MgKSb (P4/nmm) by r2SCAN+rVV10 -> gap slope with pressure 14.0 meV/GPa, calculated gap slope with log volume -0.37 eV, calculated least direct gap slope with log volume -0.55 eV, hydrostatic bulk modulus 26.6 GPa